crystal, space group, functional, conventional cell volume (hexagonal axes) [Å³], number of formula units Z
Al2B6Ga, "R-3m, #166", SG4, 235.4, 3